Computed values

According to DFT-r2SCAN, WMnNi6 (space group P4/mmm) has a states at the Fermi level per eV per atom of its element (W 5d) of 0.63, a states at the Fermi level per eV per atom of its element (Mn 3d) of 0.054 and a states at the Fermi level per eV per atom of its element (Ni 3d) of 0.18.
At the DFT-r2SCAN level, Fe3RhIr2 (space group Cmmm) shows a states at the Fermi level per eV per atom of its element (Fe 3d) of 0.21, a states at the Fermi level per eV per atom of its element (Rh 4d) of 0.49 and a states at the Fermi level per eV per atom of its element (Ir 5d) of 0.21.
At the DFT-r2SCAN level, ZrScCSe (space group No. 164) shows a states at the Fermi level per eV per atom of its element (Sc 3d) of 0.54, a states at the Fermi level per eV per atom of its element (Zr 4d) of 0.32, a states at the Fermi level per eV per atom of its element (C 2p) of 0.029 and a states at the Fermi level per eV per atom of its element (Se 4p) of 0.036.
At the r2SCAN+rVV10 level, the Ba-Sr-Cu compound BaSr3Cu4 (space group No. 156) shows a states at the Fermi level per eV per atom of its element (Ba 5d) of 0.83, a states at the Fermi level per eV per atom of its element (Sr 4d) of 0.58 and a states at the Fermi level per eV per atom of its element (Cu 3d) of 0.058.
At the DFT-r2SCAN level, Pd8PtGe2 (palladium platinum germanide) (space group No. 12) shows a states at the Fermi level per eV per atom of its element (Pd 4d) of 0.40, a states at the Fermi level per eV per atom of its element (Pt 5d) of 1.23, a states at the Fermi level per eV per atom of its element (Ge 4s) of 0.10 and a states at the Fermi level per eV per atom of its element (Ge 4p) of 0.27.
At the DFT-r2SCAN level, the Y-Zn-Al compound Y2ZnAl2 (space group No. 12) shows a states at the Fermi level per eV per atom of its element (Y 4d) of 0.70, a states at the Fermi level per eV per atom of its element (Zn 3d) of 0.012 and a states at the Fermi level per eV per atom of its element (Al 3p) of 0.25.
At the DFT-r2SCAN level, La3Al2Si3 (lanthanum aluminum silicide) (space group No. 63) shows a states at the Fermi level per eV per atom of its element (La 5d) of 0.60, a states at the Fermi level per eV per atom of its element (La 4f) of 0.080, a states at the Fermi level per eV per atom of its element (Al 3p) of 0.21 and a states at the Fermi level per eV per atom of its element (Si 3p) of 0.17.
According to DFT-r2SCAN, Sc2ZrNbN4 (scandium zirconium niobium nitride) (space group No. 10) has a states at the Fermi level per eV per atom of its element (Sc 3d) of 0.25, a states at the Fermi level per eV per atom of its element (Zr 4d) of 0.46, a states at the Fermi level per eV per atom of its element (Nb 4d) of 1.15 and a states at the Fermi level per eV per atom of its element (N 2p) of 0.12.
According to DFT-r2SCAN, the Mg-Cu-Au compound Mg8CuAu2 (space group No. 71) has a states at the Fermi level per eV per atom of its element (Cu 3d) of 0.048 and a states at the Fermi level per eV per atom of its element (Au 5d) of 0.028.
At the DFT-r2SCAN level, Ti2N (space group P-3m1) shows a states at the Fermi level per eV per atom of its element (Ti 3d) of 0.98 and a states at the Fermi level per eV per atom of its element (N 2p) of 0.088.
According to DFT-r2SCAN, the Ir-Al compound Ir4Al (space group No. 87) has a states at the Fermi level per eV per atom of its element (Ir 5d) of 0.94 and a states at the Fermi level per eV per atom of its element (Al 3p) of 0.12.
According to DFT-r2SCAN, the Sr-La-Al compound SrLa3Al8 (space group No. 160) has a states at the Fermi level per eV per atom of its element (Sr 4d) of 0.52, a states at the Fermi level per eV per atom of its element (La 5d) of 0.94, a states at the Fermi level per eV per atom of its element (La 4f) of 0.12 and a states at the Fermi level per eV per atom of its element (Al 3p) of 0.42.
At the DFT-r2SCAN level, the Fe-Ga compound Fe5Ga3 (space group No. 65) shows a states at the Fermi level per eV per atom of its element (Fe 3d) of 0.38, a states at the Fermi level per eV per atom of its element (Ga 4s) of 0.034 and a states at the Fermi level per eV per atom of its element (Ga 4p) of 0.21.
At the DFT-r2SCAN level, RuCuZn6 (space group Cmmm) shows a states at the Fermi level per eV per atom of its element (Ru 4d) of 1.20, a states at the Fermi level per eV per atom of its element (Cu 3d) of 0.073 and a states at the Fermi level per eV per atom of its element (Zn 3d) of 0.011.
At the DFT-r2SCAN level, Ni9Sn2Ge (nickel tin germanide) (space group No. 123) shows a states at the Fermi level per eV per atom of its element (Ni 3d) of 0.59, a states at the Fermi level per eV per atom of its element (Sn 5s) of 0.006, a states at the Fermi level per eV per atom of its element (Sn 5p) of 0.066, a states at the Fermi level per eV per atom of its element (Ge 4s) of 0.001 and a states at the Fermi level per eV per atom of its element (Ge 4p) of 0.066.
At the DFT-r2SCAN level, the Sr-Ir-Ga compound SrIrGa2 (space group No. 166) shows a states at the Fermi level per eV per atom of its element (Sr 4d) of 0.41, a states at the Fermi level per eV per atom of its element (Ir 5d) of 0.29, a states at the Fermi level per eV per atom of its element (Ga 4s) of 0.022 and a states at the Fermi level per eV per atom of its element (Ga 4p) of 0.31.